Calculated properties

[DFT (PBEsol)] UNi2 [Cmcm]: unit cell volume (12 atoms) = 175.9 Å³
[DFT (PBEsol)] CuLi5O4 [C2/m]: conventional cell volume (Z = 2) = 187.3 Å³
[r2SCAN+rVV10] ZrScI4 [Cm]: volume of the conventional unit cell = 395.6 Å³, number of formula units Z = 2, volume per atom = 32.97 Å³
[DFT (PBE)] Sn2AuPd2Cu [P-3m1]: unit cell volume = 106.1 Å³, number of atoms in the cell = 6
[MACE-MPA-0 (machine-learned potential)] CdZnGeO4 [Imma]: cell volume (Z = 4) = 333.8 Å³
[hybrid DFT (HSE06)] PbSnAlNaO6 [R3]: cell volume (hexagonal axes, Z = 3) = 350.1 Å³
[DFT (r2SCAN)] ReRuO4 [P21]: unit cell volume (Z = 2) = 127.8 Å³
[DFT (r2SCAN)] PdCo4Mn3 [Amm2]: volume of the unit cell (Z = 2) = 201.1 Å³
[SevenNet-l3i5+D3(BJ) (machine-learned potential)] ZnI2O6 [P3]: volume of the conventional unit cell (9 atoms) = 129.1 Å³, volume per atom = 14.35 Å³
[SCAN] VPt3 [Pm-3m]: unit cell volume (4 atoms) = 57.27 Å³
[PET-MAD-S 1.6 (machine-learned potential)] SnTl2Cl6 [Fm-3m]: cell volume (Z = 4) = 1008 Å³, volume per atom = 28.00 Å³
[rSCAN] Cu2Hf [P6/mmm]: volume of the conventional unit cell = 44.57 Å³, number of atoms in the cell = 3, volume per atom = 14.86 Å³
[PET-OMat-S (machine-learned potential)] KCrF3 [C2/m]: unit cell volume = 309.0 Å³, number of atoms in the cell = 20
[DFT (r2SCAN)] Sc4FeSb [C2/c]: volume of the conventional unit cell = 527.0 Å³, number of atoms in the cell = 24, volume per atom = 21.96 Å³
[BEEF-vdW] Sc2TeS [R3m]: cell volume V (hexagonal axes) = 256.4 Å³, number of formula units Z = 3
[r2SCAN+rVV10] α-OsP4 [P21/c]: unit cell volume = 154.3 Å³, number of atoms in the cell = 10
[DFT (r2SCAN)] ZnCd7Se8 [P3m1]: unit cell volume = 449.4 Å³, number of formula units Z = 1, volume per atom = 28.09 Å³
[r2SCAN+rVV10] TiO5S [P212121]: unit cell volume = 362.0 Å³, number of atoms in the cell = 28, volume per atom = 12.93 Å³
[DFT (r2SCAN)] YLaIn4 [F-43m]: volume of the conventional unit cell = 630.0 Å³, number of formula units Z = 4, volume per atom = 26.25 Å³
[DFT (r2SCAN)] Al2CoFe4 [R-3m]: unit cell volume (hexagonal axes, Z = 3) = 251.6 Å³
[DFT (PBEsol)] Sr3CaS4 [P4/mmm]: unit cell volume (8 atoms) = 205.6 Å³
[r2SCAN+rVV10] Nb2CSe2 [R-3m]: unit cell volume (hexagonal axes) = 258.3 Å³, number of formula units Z = 3, volume per atom = 17.22 Å³
[DFT (PBEsol)] Nb2CN [Imm2]: unit-cell volume = 87.51 Å³, number of atoms in the cell = 8
[GFN1-xTB (tight binding)] SnGe [F-43m]: unit cell volume (8 atoms) = 226.3 Å³